compound	functional	recombination barrier [eV]	relaxation volume ΔV per pair [Å3]
recoiling thallium atom in +1%-strained InSb	VASP (LDA)	0.560	-18.6
recoiling aluminum atom in +0.3%-strained InSb	VASP (LDA)	0.326	-15.0